Computed values

[HSE06] Pd2AgGa (I4/mmm): lowest Γ-point phonon frequency excluding acoustic modes (imaginary reported as negative) = 116.7 cm^-1
[r2SCAN] In2Pd (Fm-3m, cubic): lowest Γ-point phonon frequency excluding acoustic modes (imaginary reported as negative) = 128.4 cm^-1
[HSE06] InSn (P63/mmc): lowest Γ-point phonon frequency excluding acoustic modes (imaginary reported as negative) = 71.26 cm^-1
[PET-OMat-S (machine-learned potential)] GaLaNSi (P4/nmm, tetragonal): lowest Γ-point phonon frequency excluding acoustic modes (imaginary reported as negative) = 51.01 cm^-1